We ran r²SCAN on Ti₆N [P-31m] and found that its incompressibility is 140 GPa.
We ran r²SCAN on Y₃Sn₄ [Cmcm] and found that its incompressibility is 66 GPa.
We ran PET-MAD-S 1.6 (machine-learned potential) on TaTiW₂ [Pmmm] (3 + 3 superlattice) and found that its incompressibility is 193 GPa.
We ran PET-OMAD-S (machine-learned potential) on La₂Cu₂GeSn [P-6m2] and found that its incompressibility is 69 GPa.